Computed values

According to r²SCAN, ordered Si₀.₄Ge₀.₆ in #160 has a lowest optical phonon at the zone centre (negative if imaginary) of 55.98 cm⁻¹, a mean lattice thermal conductivity at 300 K of 54.83 W/(m K), a lattice thermal conductivity across the c axis at 300 K of 63.75 W/(m K) and a mean lattice thermal conductivity at 300 K with a single isotope of each element of 65.11 W/(m K).

At the PET-OMat-S (machine-learned potential) level, HfTaSi in Pnma shows a volume of 17.7 Å³ per atom.

At the r2SCAN+rVV10 shifted to the HSE06 gap level, CsAg₂SbCl₆ in #146 shows an onset of direct absorption at 1 per μm of 4.03 eV, a calculated onset above band gap of 0.12 eV, an onset of direct absorption at 10 per μm of 4.25 eV, a direct absorption at 589 nm of 0.00 per μm and an efficiency of an ideal solar cell 0.5 μm thick by direct absorption of 0.0 %.

At the r2SCAN+SOC level, Ba₂Cu₂HfS₅ in #12 (remark: The undoped crystal's own electrons and holes change the coefficient by 10 μV/K or more up to 10¹⁹ per cm³ at 600 K and up to 10²⁰ at 900 K, and the second set's often at heavier doping and lower temperature too. Those values, of which some even have their sign reversed, hang on the gap, and on giving electrons and holes the same relaxation time. r2SCAN usually makes a gap too narrow. HSE06 gives these bands a gap of 1.07 eV) shows a undoped Seebeck coefficient with scattering by density of states (300 K) of -246 μV/K, a undoped Seebeck coefficient with scattering by density of states (600 K) of -176 μV/K and a undoped Seebeck coefficient with scattering by density of states (900 K) of -167 μV/K.

According to r²SCAN, MgScTi in #156 has a lowest optical phonon at the zone centre (negative if imaginary) of 103.0 cm⁻¹.

According to r²SCAN, MnRu₃Al₄ in #139 has an elastic constant (C11) of 368 GPa, an elastic constant (C12) of 79.0 GPa, an elastic constant (C13) of 120 GPa, an elastic constant (C33) of 297 GPa, an elastic constant (C44) of 138 GPa and an elastic constant (C66) of 97.5 GPa.

According to r²SCAN, RhTe in #14 has a resistivity times mean free path along worst axis of 29.6 ×10⁻¹⁶ Ω m².

According to r²SCAN, Ca₁₂Pd₆Bi in #204 has a nearest neighbours (Pd–Pd) of 2.65 Å, a nearest neighbours (Ca–Pd) of 2.78 Å and a nearest neighbours (Ca–Bi) of 3.67 Å.

According to r²SCAN, Al₄CO₄ in #36 has an elastic constant (C11) of 300 GPa, an elastic constant (C12) of 99.0 GPa, an elastic constant (C13) of 101 GPa, an elastic constant (C22) of 180 GPa, an elastic constant (C23) of 87.1 GPa and an elastic constant (C33) of 218 GPa.

According to r2SCAN shifted to the HSE06 gap, CoAsP in #14 has a calculated onset above band gap of 0.39 eV, an onset of direct absorption at 10 per μm of 1.29 eV, a direct absorption at 589 nm of 34 per μm and an efficiency of an ideal solar cell 0.5 μm thick by direct absorption of 18.0 %.

According to HSE06, Ag₄Si in #114 has a calculated band gap of 0.00 eV.

According to r²SCAN, Zr₅Ni₄Al in #83 has a plasma frequency of 2.65 eV, a rms Fermi velocity of 2.73 ×10⁵ m/s, a resistivity times mean free path of 20.6 ×10⁻¹⁶ Ω m², a lowest plasma frequency of 2.23 eV, a highest plasma frequency of 3.32 eV and a resistivity times mean free path along best axis of 14.0 ×10⁻¹⁶ Ω m².